{"formula": "tetragonal Tl2PtBrCl5", "sg": "#107", "xc": "r²SCAN+rVV10", "me* [mₑ]": 0.61}
{"formula": "tetragonal Zr3Pt4As4", "sg": "#121", "xc": "TASK", "me* [mₑ]": 0.19}
{"formula": "orthorhombic K2CsI2Br", "sg": "#71", "xc": "TASK", "me* [mₑ]": 0.63}
{"formula": "monoclinic K3ErCl6", "sg": "#14", "xc": "r²SCAN+rVV10", "me* [mₑ]": 2.10}
{"formula": "trigonal Cs2SnAs2S6", "sg": "#164", "xc": "r²SCAN+rVV10", "me* [mₑ]": 0.25}
{"formula": "RbCsMgBr4", "sg": "I4mm", "xc": "vdW-DF2", "me* [mₑ]": 0.34}
{"formula": "Rb4BiNp3S8", "sg": "R-3m", "xc": "r²SCAN+rVV10", "me* [mₑ]": 0.66}
{"formula": "cubic Cr4SiSe8", "sg": "#216", "xc": "r²SCAN", "me* [mₑ]": 0.27}
{"formula": "SiO2", "sg": "C2/m", "xc": "GGA-PBEsol", "me* [mₑ]": 0.43, "expt.": "SiO2 (amorphous): electron mass = 0.5 m_e (film, tunnelling effective mass, thermally grown thin oxide, Fowler-Nordheim tunnelling)"}
{"formula": "monoclinic Ga2Al2B2Sb3P3", "sg": "#5", "xc": "GGA-PBEsol", "remark": "doubtful: the gap is so narrow that the bands may be inverted", "me* [mₑ]": 0.28}
{"formula": "rhombohedral RbCu2PuBr6", "sg": "#148", "xc": "r²SCAN+rVV10", "me* [mₑ]": 32.00}
{"formula": "rhombohedral Na4CdAs2", "sg": "#166", "case": "-1.2% biaxial strain in the (0001) plane", "xc": "optB88-vdW", "remark": "doubtful: the differences between the cells may be largely numerical noise or rounding", "me* [mₑ]": 0.14}